Computed values

We ran vdW-DF2 on In1 Mg2 Ru1 (space group P6$_3$/mmc, no. 194) and found that its unit cell volume is 166.7 Å³, its number of atoms in the cell is 8 and its volume per atom is 20.84 Å³.

We ran DFT-r2SCAN on Ir3 La1 Pt2 (space group P6/mmm, no. 191) and found that its volume of the unit cell is 108.4 Å³, its number of formula units Z is 1 and its volume per atom is 18.06 Å³.

We ran r2SCAN+rVV10 on LiLa3Ti4O12 (space group Cm) and found that its volume of the unit cell is 470.4 Å³, its number of atoms in the cell is 40 and its volume per atom is 11.76 Å³.

When Er3 Ni6 Si2 (space group Im$\bar{3}$m, no. 229) is calculated with DFT-r2SCAN, the unit-cell volume (Z = 4) is 647.2 Å³.

We ran DFT-PBEsol on Co1 Mn1 Si1 (space group I4mm, no. 107) and found that its volume of the conventional unit cell is 63.85 Å³ and its number of atoms in the cell is 6.

We ran DFT-r2SCAN on Ba1 Mg2 N2 (space group P$\bar{3}$m1, no. 164) and found that its volume of the conventional unit cell is 78.55 Å³, its number of formula units Z is 1 and its volume per atom is 15.71 Å³.

We ran r2SCAN+D3(BJ) on 2H-WSe$_2$ (space group P6$_3$/mmc, no. 194) and found that its cell volume is 123.1 Å³, its number of atoms in the cell is 6 and its volume per atom is 20.52 Å³.

We ran DFT-r2SCAN on half-Heusler LiAlSi and found that its unit-cell volume (12 atoms) is 206.9 Å³.

We ran PET-OMat-S (machine-learned potential) on PdF2 (space group Pa-3) and found that its unit cell volume (Z = 4) is 156.3 Å³.

When Ge1 Li2 O6 Rh1 (space group Pnn2, no. 34) is calculated with DFT-r2SCAN, the cell volume (20 atoms) is 195.2 Å³ and the volume per atom is 9.760 Å³.

When CsN3 (space group C2/m) is calculated with DFT-r2SCAN, the unit cell volume (Z = 2) is 170.6 Å³.

We ran SCC-DFTB (tight binding) on 4H-Ag (space group P6$_3$/mmc, no. 194) and found that its conventional cell volume is 77.12 Å³ and its number of atoms in the cell is 4.

We ran PET-MAD-S 1.6 (machine-learned potential) on Ge1 Si7 Ti4 (space group C2, no. 5) and found that its conventional cell volume is 338.1 Å³ and its number of formula units Z is 2.

When Nb3MoS8 (space group Pm) is calculated with optB86b-vdW, the unit cell volume (12 atoms) is 226.1 Å³.

We ran CHGNet 0.3.0 (machine-learned potential) on Cu2ZnGeSe4 (space group I-4) and found that its unit cell volume (Z = 2) is 361.2 Å³ and its volume per atom is 22.58 Å³.

When Co1 Hf2 Zr1 (space group Cmc2$_1$, no. 36) is calculated with DFT-PBEsol, the unit-cell volume (16 atoms) is 297.9 Å³.

We ran r2SCAN+rVV10 on RbNdTe2 (space group R-3m) and found that its unit-cell volume (hexagonal axes, 12 atoms) is 468.8 Å³.

When C3 Si1 V4 (space group P6$_3$/mmc, no. 194) is calculated with DFT-r2SCAN, the conventional cell volume is 161.2 Å³ and the number of atoms in the cell is 16.

When O8 Rb2 Sc1 Ta2 (space group P4/mmm, no. 123) is calculated with DFT-PBE, the unit cell volume is 217.8 Å³ and the number of formula units Z is 1.

When As1 Ge1 N1 Zn1 (space group P3m1, no. 156) is calculated with PBE+D3, the cell volume is 67.37 Å³ and the number of atoms in the cell is 4.

When Co1 Hf1 Ta1 (space group P4/mbm, no. 127) is calculated with DFT-r2SCAN, the volume of the conventional unit cell (12 atoms) is 195.8 Å³.

We ran DFT-PBEsol on AgNbS3 (space group Cmcm) and found that its volume of the conventional unit cell is 357.1 Å³, its number of atoms in the cell is 20 and its volume per atom is 17.85 Å³.

We ran r2SCAN+rVV10 on RbLiHgSe2 (space group I-4m2) and found that its unit cell volume (10 atoms) is 263.5 Å³ and its volume per atom is 26.35 Å³.

When chalcanthite (CuSO$_4$·5H$_2$O) is calculated with revPBE+D3, the unit-cell volume is 364.6 Å³ and the number of atoms in the cell is 42.

We ran DFT-r2SCAN on Ce2 Li3 Se6 Y1 (space group C2/m, no. 12) and found that its conventional cell volume is 594.0 Å³ and its number of formula units Z is 2.

When Au4 Ta1 (space group I4/mmm, no. 139) is calculated with SevenNet-0 (machine-learned potential) (remark: doubtful: it relaxed to a cell whose proportions differ from the given one's by over 8%), the unit-cell volume is 181.9 Å³ and the number of formula units Z is 2.

When Hf2 In1 (space group P6$_3$/mmc, no. 194) is calculated with DFT-r2SCAN, the volume of the unit cell is 136.8 Å³ and the number of atoms in the cell is 6.

When Cd3 Mg1 S3 Te1 (space group P3m1, no. 156) is calculated with PET-OMat-S (machine-learned potential), the volume of the conventional unit cell is 443.6 Å³ and the number of atoms in the cell is 16.

When HfV2SnS8 (space group Pm) is calculated with r2SCAN+D3(BJ), the unit-cell volume is 241.7 Å³ and the number of formula units Z is 1.

When EuNi2Al3 (space group Cmcm) is calculated with PBE+U, the conventional cell volume is 413.3 Å³ and the number of formula units Z is 4.

When N8 Sc3 Ta3 Ti1 (space group R$\bar{3}$m, no. 166) is calculated with DFT-r2SCAN, the cell volume V (hexagonal axes, 45 atoms) is 503.1 Å³.

When ordered Ga$_{0.5}$Al$_{0.5}$N (space group P3m1, no. 156) is calculated with PW91, the unit-cell volume (4 atoms) is 45.55 Å³.